First-principles data

Compound	Symmetry	Method	Remark	Result
V₂(PO₄)₃	No. 2	r2SCAN+U	-	volume of the unit cell (34 atoms) 429.1 Å³; volume per atom 12.62 Å³
V₄Mn₅Os	No. 65	DFT-r2SCAN	doubtful	volume of the unit cell 277.1 Å³; number of atoms in the cell 20; volume per atom 13.85 Å³
Y₃Sc₂GaN₆	No. 12	DFT-HSE06	-	volume of the unit cell (24 atoms) 304.9 Å³
Zr₄PdAg	No. 123	SOGGA	-	volume of the unit cell 119.3 Å³; number of atoms in the cell 6
kesterite-type copper magnesium tin selenide	-	DFT-r2SCAN	-	volume of the unit cell 383.5 Å³; number of atoms in the cell 16; volume per atom 23.97 Å³
NiPtO₄	No. 10	r2SCAN+rVV10	-	volume of the unit cell 63.56 Å³; number of atoms in the cell 6
MgAg₂TiS₄	No. 82	r2SCAN+D3(BJ)-ATM	-	volume of the unit cell 358.3 Å³; number of atoms in the cell 16; volume per atom 22.40 Å³
Pd₂C	No. 38	DFT-r2SCAN	-	volume of the unit cell (18 atoms) 226.6 Å³